{"compound": "Br3C2La3", "space_group": "No. 20", "method": "r²SCAN+rVV10", "Bader partial charge averaged over La sites [e]": 1.65, "Bader partial charge averaged over C sites [e]": -1.33, "Bader partial charge averaged over Br sites [e]": -0.77}